Simulation summary

With r2SCAN, we obtain for magnesium sulfide (space group R3m) a powder SHG coefficient of 0.70 pm/V, a maximum SHG coefficient d for parallel pump and harmonic polarizations of 1.00 pm/V and a Miller coefficient of 0.033 pm/V.
Calculations on half-Heusler LiMgBi with r2SCAN yield a powder SHG coefficient of 65.7 pm/V, a maximum SHG coefficient d for parallel pump and harmonic polarizations of 89.7 pm/V, a refraction index of 3.123 and a Miller coefficient of 0.098 pm/V.
Calculations on C5H9DyN2O8 (space group C2221) with r2SCAN yield a powder SHG coefficient of 0.25 pm/V, a maximum SHG coefficient d for parallel pump and harmonic polarizations of 0.34 pm/V and a Miller coefficient of 0.075 pm/V.
Calculations on ordered Ga0.75Al0.25N (space group Pm) with r2SCAN yield a powder SHG coefficient of 1.46 pm/V, a maximum SHG coefficient d for parallel pump and harmonic polarizations of 2.01 pm/V and a Miller coefficient of 0.022 pm/V.
Calculations on Ba2(NO3)(OH)3 (space group P-62m) with r2SCAN yield a powder SHG coefficient of 0.11 pm/V, a maximum SHG coefficient d for parallel pump and harmonic polarizations of 0.16 pm/V and a Miller coefficient of 0.020 pm/V.
With r2SCAN, we obtain for magnesium selenide (space group R3m) a powder SHG coefficient of 1.81 pm/V, a maximum SHG coefficient d for parallel pump and harmonic polarizations of 2.35 pm/V and a Miller coefficient of 0.053 pm/V.
Calculations on CsMgCl3·6H2O (space group C2/c) with r2SCAN yield a powder SHG coefficient of 0.00 pm/V and a maximum SHG coefficient d for parallel pump and harmonic polarizations of 0.00 pm/V.
With r2SCAN, we obtain for Sr4Al6O12Se (space group I-43m) a powder SHG coefficient of 0.76 pm/V, a maximum SHG coefficient d for parallel pump and harmonic polarizations of 1.04 pm/V, a refraction index of 1.66 and a Miller coefficient of 0.141 pm/V.
With r2SCAN, we obtain for Sr4BiPO (space group I4mm) a powder SHG coefficient of 6.16 pm/V, a maximum SHG coefficient d for parallel pump and harmonic polarizations of 9.35 pm/V and a Miller coefficient of 0.026 pm/V.
Calculations on MgAl2Se4 (space group I-4) with r2SCAN yield a powder SHG coefficient of 8.04 pm/V, a maximum SHG coefficient d for parallel pump and harmonic polarizations of 11.0 pm/V and a Miller coefficient of 0.127 pm/V.
Calculations on ordered MgTe0.75S0.25 (space group Pmm2) with r2SCAN yield a powder SHG coefficient of 5.83 pm/V, a maximum SHG coefficient d for parallel pump and harmonic polarizations of 8.34 pm/V and a Miller coefficient of 0.108 pm/V.
Calculations on Bi6HfO8(PO4)2 (space group C2) with r2SCAN yield a powder SHG coefficient of 1.01 pm/V, a maximum SHG coefficient d for parallel pump and harmonic polarizations of 1.59 pm/V and a Miller coefficient of 0.021 pm/V.